Pt2Sc2O7 (Fd-3m) by r2SCAN meta-GGA → mean phonon frequency ⟨ω⟩ for Pt atoms 212 1/cm, mean phonon frequency ⟨ω⟩ for Sc atoms 229 1/cm, mean phonon frequency ⟨ω⟩ for O atoms 502 1/cm